DFT results

When Cu₂MgO₄ (I4₁/a, #88) is calculated with r2SCAN, the bulk modulus is 144 GPa.
When Rb2CeYS4 (P2/m) is calculated with r2SCAN+rVV10, the energy above hull is 7 meV/atom, the cohesive energy is 4.98 eV/atom and the density is 3.87 g/cm³.
When Ti₅Al₂C₃(0001) [R-3m] on Au(111) [Fm-3m] is calculated with r2SCAN+rVV10, the work of separation is 4.26 J/m², the shortest distance across is 2.63 Å and the contact potential is -0.388 eV.
We ran r2SCAN+U on Mn₇FeO₁₀Cl₃ (Fm-3m, #225) and found that its effective density of valence states at 300 K is 1.1e+21 per cm³, its distance to the next valence band of its spin is 0.00 eV and its distance to the valence top of the other spin is 0.44 eV.
We ran r2SCAN+rVV10 on C₅H₁₀ (P2₁/c, #14) and found that its elastic constant (C46) is -1.2 GPa.
We ran AMSET without the carriers' screening of phonons (r2SCAN's bands fitted to HSE06's, with spin-orbit coupling) on BiRhSe (P2₁3, #198) (temperature: 600, bands: hse06, carriers: electrons, doping: 19) and found that its share of polar phonons in the pure crystal's scattering of electrons at 600 K is 88 %, its rate at which polar phonons scatter electrons in the pure crystal at 600 K is 26.8 per ps, its conductivity with 10¹⁹ electrons per cm³ at 600 K by AMSET is 80 S/cm and its Seebeck coefficient with 10¹⁹ electrons per cm³ at 600 K by AMSET is -497 μV/K.
We ran r2SCAN on YAlC (111) (Cmcm, #63) and found that its work function is 3.54 eV.
We ran MS0 on a neutral In-on-Co antisite in InCoSb (F-43m) (24-atom cell) and found that its density of states within about 0.4 eV of the Fermi level is 0.387 states/eV per atom.
When Sr₂AlVO₅ (Ima2, #46) is calculated with r2SCAN+U, the rms displacement at 298 K (V, a) is 0.072 Å, the rms displacement at 298 K (V, b) is 0.057 Å, the rms displacement at 298 K (V, c) is 0.057 Å, the rms displacement at 298 K (O, a) is 0.082 Å, the rms displacement at 298 K (O, b) is 0.082 Å and the rms displacement at 298 K (O, c) is 0.086 Å.
When SrZnGaN (P4/nmm) is calculated with HISS+SOC (remark: doubtful), the density of states within about 0.2 eV of the Fermi level is 0.204 states/eV per atom.
When Bi on Ta's site in Aurivillius-phase SrBi2Ta2O9 (Cmc21) is calculated with r2SCAN with HSE06 band edges, the transition level above valence band (0/-2) is 2.25 eV and the transition level below conduction band (0/-2) is 1.50 eV.
We ran r2SCAN on Mg₂Pt₃Ge₂ (R3m, #160) and found that its unscreened plasma energy of free electrons is 4.21 eV, its least unscreened plasma energy over polarisations is 3.87 eV, its lowest plasmon is 17.00 eV, its plasmonic quality −ε1/ε2 at 633 nm is 0.46, its sunlight absorbed by an opaque piece is 40 % and its daylight through a 10 nm film is 32 %.
When gallium(II) chloride (Pnna, #52) is calculated with r2SCAN+rVV10, the rms displacement at 298 K (Ga, a) is 0.186 Å, the rms displacement at 298 K (Ga, b) is 0.202 Å, the rms displacement at 298 K (Ga, c) is 0.200 Å, the rms displacement at 298 K (Cl, a) is 0.174 Å, the rms displacement at 298 K (Cl, b) is 0.198 Å and the rms displacement at 298 K (Cl, c) is 0.189 Å.
When Hf₃IrAu₂Al₃ (10-10) (P-62m, #189) (5.8 Å slab) is calculated with r2SCAN, the mean distance to the nearest neighbour is 2.571 Å, the distance between the film's outermost nuclei is 4.406 Å and the shortest distance between two atoms is 2.520 Å.
We ran optB88-vdW on Sc₂Bi₂Sb₂S₉ (Cm, #8) (remark: doubtful) and found that its electron effective mass is 0.91 m_e.
When CaScTeSe (R3m, #160) is calculated with PET-OMat-S (machine-learned potential), the formation energy is -1.55 eV/atom.